DFT results

We ran r2SCAN+U on CuZnW₂O₈ (P-1, No. 2) (remark: the magnetic order is undecided) and found that its magnetic moment is 1.00 μB/formula unit.

We ran r2SCAN+U on MnTiV₂O₆ (P1, No. 1) and found that its net magnetic moment is 1.0 μB per formula unit.